First-principles data

With r2SCAN, we obtain for Pd5Sn in C2/m, No. 12 a field gradient Vzz (Sn) of -2.15 ×10²¹ V/m² and a field gradient's asymmetry (Sn) of 0.15.
With r2SCAN+rVV10, we obtain for AsBi2Sc3 in Fddd, No. 70 a field gradient Vzz (As) of 0.95 ×10²¹ V/m², a field gradient's asymmetry (As) of 0.61, a quadrupole coupling size (As) of 7.15 MHz and a highest NQR line (As) of 3.79 MHz.
Calculations on SrPrCuSe3 in Pnma with r2SCAN+rVV10 yield a field gradient Vzz (Sr) of -1.95 ×10²¹ V/m², a field gradient's asymmetry (Sr) of 0.18, a quadrupole coupling size (Sr) of 14.3 MHz, a highest NQR line (Sr) of 2.39 MHz, a field gradient Vzz (Cu) of -0.85 ×10²¹ V/m² and a field gradient's asymmetry (Cu) of 0.22.
With r2SCAN+U+rVV10, we obtain for Ta2VF12 in P-1 a field gradient Vzz (Ta) of 5.34 ×10²¹ V/m², a field gradient's asymmetry (Ta) of 0.39, a quadrupole coupling size (Ta) of 410 MHz, a highest NQR line (Ta) of 86.4 MHz, a field gradient Vzz (V) of -0.53 ×10²¹ V/m² and a field gradient's asymmetry (V) of 0.66.
Calculations on In(SeH)Se in Cc with r2SCAN+rVV10 yield a field gradient Vzz (In) of -10.3 ×10²¹ V/m², a field gradient's asymmetry (In) of 0.13, a quadrupole coupling size (In) of 193 MHz, a highest NQR line (In) of 32.1 MHz, a field gradient Vzz (H) of 1.54 ×10²¹ V/m² and a field gradient's asymmetry (H) of 0.12.
With r2SCAN+rVV10, we obtain for GaLaSb2 in C2221, No. 20 a field gradient Vzz (La) of -3.28 ×10²¹ V/m², a field gradient's asymmetry (La) of 0.83, a quadrupole coupling size (La) of 16.4 MHz, a highest NQR line (La) of 3.24 MHz, a field gradient Vzz (Ga) of -6.34 ×10²¹ V/m² and a field gradient's asymmetry (Ga) of 0.26.
With r2SCAN+rVV10, we obtain for AgBr3Rb4 in Cmmm, No. 65 a field gradient Vzz (Ag) of -0.58 ×10²¹ V/m² and a field gradient's asymmetry (Ag) of 0.49.
Calculations on K2NaTlAs2 in Ibam with r2SCAN+rVV10 yield a field gradient Vzz (K) of -1.20 ×10²¹ V/m², a field gradient's asymmetry (K) of 0.32, a quadrupole coupling size (K) of 1.76 MHz, a highest NQR line (K) of 0.893 MHz, a field gradient Vzz (Na) of 0.52 ×10²¹ V/m² and a field gradient's asymmetry (Na) of 0.52.
With r2SCAN+rVV10, we obtain for Tl6SeI2Br2 in C2/m a field gradient Vzz (Br) of -6.56 ×10²¹ V/m², a field gradient's asymmetry (Br) of 0.19, a quadrupole coupling size (Br) of 48.9 MHz and a highest NQR line (Br) of 24.6 MHz.
With r2SCAN, we obtain for NbS2V in Pnma, No. 62 a field gradient Vzz (Nb) of -4.02 ×10²¹ V/m², a field gradient's asymmetry (Nb) of 0.63, a quadrupole coupling size (Nb) of 31.1 MHz, a highest NQR line (Nb) of 5.01 MHz, a field gradient Vzz (V) of -3.87 ×10²¹ V/m² and a field gradient's asymmetry (V) of 0.56.
Calculations on Ba3P2S8 in P-3m1, No. 164 with r2SCAN+rVV10 yield a field gradient Vzz (P) of -0.38 ×10²¹ V/m² and a field gradient's asymmetry (P) of 0.00.
With r2SCAN, we obtain for As2O8Ra3 in R-3m, No. 166 a field gradient Vzz (As) of -1.69 ×10²¹ V/m², a field gradient's asymmetry (As) of 0.00, a quadrupole coupling size (As) of 12.7 MHz and a highest NQR line (As) of 6.35 MHz.
With r2SCAN+U, we obtain for LiTl2MnF6 in I4/mmm a field gradient Vzz (Li) of -0.24 ×10²¹ V/m², a field gradient's asymmetry (Li) of 0.00, a quadrupole coupling size (Li) of 0.229 MHz, a highest NQR line (Li) of 0.115 MHz, a field gradient Vzz (Tl) of 2.77 ×10²¹ V/m² and a field gradient's asymmetry (Tl) of 0.00.
With r2SCAN, we obtain for Mg5Rh2 in Ibam, No. 72 a field gradient Vzz (Rh) of 1.55 ×10²¹ V/m² and a field gradient's asymmetry (Rh) of 0.00.
With r2SCAN+rVV10, we obtain for AgCaSe2TeY in Cmcm, No. 63 a field gradient Vzz (Ag) of 4.36 ×10²¹ V/m², a field gradient's asymmetry (Ag) of 0.01, a field gradient Vzz (Ca) of -1.34 ×10²¹ V/m², a field gradient's asymmetry (Ca) of 0.34, a quadrupole coupling size (Ca) of 1.32 MHz and a highest NQR line (Ca) of 0.280 MHz.
Calculations on CClLa2 in R-3m, No. 166 with r2SCAN yield a field gradient Vzz (Cl) of 1.65 ×10²¹ V/m², a field gradient's asymmetry (Cl) of 0.00, a quadrupole coupling size (Cl) of 3.27 MHz and a highest NQR line (Cl) of 1.63 MHz.
Calculations on Sr2Pd3Ga4Si in P-4m2 with r2SCAN yield a field gradient Vzz (Sr) of 2.74 ×10²¹ V/m², a field gradient's asymmetry (Sr) of 0.68, a quadrupole coupling size (Sr) of 20.2 MHz, a highest NQR line (Sr) of 3.24 MHz, a field gradient Vzz (Si) of -3.58 ×10²¹ V/m² and a field gradient's asymmetry (Si) of 0.00.
Calculations on Bi2SeS2 in R-3m with r2SCAN+rVV10 yield a field gradient Vzz (Bi) of 3.31 ×10²¹ V/m², a field gradient's asymmetry (Bi) of 0.00, a quadrupole coupling size (Bi) of 33.8 MHz, a highest NQR line (Bi) of 5.63 MHz, a field gradient Vzz (Se) of 9.47 ×10²¹ V/m² and a field gradient's asymmetry (Se) of 0.00.
With r2SCAN, we obtain for O6PoSr2Zn in C2/m, No. 12 a field gradient Vzz (Sr) of -4.17 ×10²¹ V/m², a field gradient's asymmetry (Sr) of 0.51, a quadrupole coupling size (Sr) of 30.7 MHz, a highest NQR line (Sr) of 5.02 MHz, a field gradient Vzz (Zn) of 0.49 ×10²¹ V/m² and a field gradient's asymmetry (Zn) of 0.08.
With r2SCAN+rVV10, we obtain for C21H21OP in R3 a field gradient Vzz (P) of -1.44 ×10²¹ V/m², a field gradient's asymmetry (P) of 0.00, a field gradient Vzz (O) of 8.05 ×10²¹ V/m², a field gradient's asymmetry (O) of 0.00, a quadrupole coupling size (O) of 4.98 MHz and a highest NQR line (O) of 1.49 MHz.
With r2SCAN+rVV10, we obtain for ordered FrI0.25Br0.75 in Cmmm, No. 65 a field gradient Vzz (I) of 0.70 ×10²¹ V/m², a field gradient's asymmetry (I) of 0.85, a quadrupole coupling size (I) of 11.6 MHz and a highest NQR line (I) of 3.15 MHz.
With r2SCAN, we obtain for AgGe2O7Zr in C2, No. 5 a field gradient Vzz (Ge) of 3.44 ×10²¹ V/m², a field gradient's asymmetry (Ge) of 0.32, a quadrupole coupling size (Ge) of 16.3 MHz and a highest NQR line (Ge) of 2.70 MHz.
With r2SCAN, we obtain for NiSe2V in P21/m, No. 11 a field gradient Vzz (Ni) of 1.78 ×10²¹ V/m², a field gradient's asymmetry (Ni) of 0.29, a quadrupole coupling size (Ni) of 6.96 MHz, a highest NQR line (Ni) of 3.53 MHz, a field gradient Vzz (V) of -1.71 ×10²¹ V/m² and a field gradient's asymmetry (V) of 0.62.
Calculations on Ba2Ge4Sr3 in P21/c, No. 14 with r2SCAN yield a field gradient Vzz (Ba) of 10.1 ×10²¹ V/m², a field gradient's asymmetry (Ba) of 0.83, a quadrupole coupling size (Ba) of 57.7 MHz and a highest NQR line (Ba) of 32.0 MHz.
Calculations on AlAs2NaRb2 in Ibam, No. 72 with r2SCAN+rVV10 yield a field gradient Vzz (Rb) of -2.89 ×10²¹ V/m², a field gradient's asymmetry (Rb) of 0.36, a quadrupole coupling size (Rb) of 9.32 MHz, a highest NQR line (Rb) of 4.76 MHz, a field gradient Vzz (Na) of 1.17 ×10²¹ V/m² and a field gradient's asymmetry (Na) of 0.55.
Calculations on CuIn2Pd4Y in R-3m, No. 166 with r2SCAN yield a field gradient Vzz (Y) of -2.80 ×10²¹ V/m², a field gradient's asymmetry (Y) of 0.00, a field gradient Vzz (Cu) of -0.55 ×10²¹ V/m², a field gradient's asymmetry (Cu) of 0.00, a quadrupole coupling size (Cu) of 2.91 MHz and a highest NQR line (Cu) of 1.45 MHz.
With r2SCAN+U, we obtain for BiFeO6Tl2 in C2/c, No. 15 a field gradient Vzz (Tl) of 20.8 ×10²¹ V/m², a field gradient's asymmetry (Tl) of 0.71, a field gradient Vzz (Bi) of -36.7 ×10²¹ V/m², a field gradient's asymmetry (Bi) of 0.52, a quadrupole coupling size (Bi) of 375 MHz and a highest NQR line (Bi) of 61.1 MHz.
Calculations on Mg3Sc2 in R-3m, No. 166 with r2SCAN yield a field gradient Vzz (Sc) of 1.82 ×10²¹ V/m², a field gradient's asymmetry (Sc) of 0.00, a quadrupole coupling size (Sc) of 9.70 MHz and a highest NQR line (Sc) of 2.08 MHz.
Calculations on CuInNiSr in R3m, No. 160 with r2SCAN yield a field gradient Vzz (In) of 21.7 ×10²¹ V/m², a field gradient's asymmetry (In) of 0.00, a quadrupole coupling size (In) of 404 MHz and a highest NQR line (In) of 67.4 MHz.
With r2SCAN, we obtain for Cu4Si2Sn2Y3 in Immm, No. 71 a field gradient Vzz (Cu) of -2.33 ×10²¹ V/m², a field gradient's asymmetry (Cu) of 0.14, a quadrupole coupling size (Cu) of 12.4 MHz, a highest NQR line (Cu) of 6.22 MHz, a field gradient Vzz (Sn) of 10.9 ×10²¹ V/m² and a field gradient's asymmetry (Sn) of 0.59.
With r2SCAN+rVV10, we obtain for AsCa4NTe in Cmcm, No. 63 a field gradient Vzz (As) of -4.87 ×10²¹ V/m², a field gradient's asymmetry (As) of 0.11, a quadrupole coupling size (As) of 36.6 MHz, a highest NQR line (As) of 18.4 MHz, a field gradient Vzz (N) of 1.84 ×10²¹ V/m² and a field gradient's asymmetry (N) of 0.09.
With r2SCAN+rVV10, we obtain for CrK3Sc3Te8 in R-3m, No. 166 a field gradient Vzz (K) of -1.64 ×10²¹ V/m², a field gradient's asymmetry (K) of 0.26, a quadrupole coupling size (K) of 2.39 MHz, a highest NQR line (K) of 1.21 MHz, a field gradient Vzz (Sc) of 0.75 ×10²¹ V/m² and a field gradient's asymmetry (Sc) of 0.90.